First-principles data

Compound, Space group, System, Theory, Mass density [g/cc], Electronic DOS g(EF) [per eV per atom]
NbI3, Pmmn, no spin, r²SCAN+D4, 5.42, 1.017